DFT results

- Al₆Au₂Pt in No. 71: r²SCAN average net Bader charge per Pt atom -4.29 e, average net Bader charge per Au atom -3.53 e, average net Bader charge per Al atom 1.89 e